When the (100) surface of Ti5Nb5Ge6 [Amm2] is calculated with r²SCAN (remark: on the first side of (100), N next to Nb, H to Nb and Ti), the energy of NH3's fragments side by side in r2SCAN is -2.72 eV.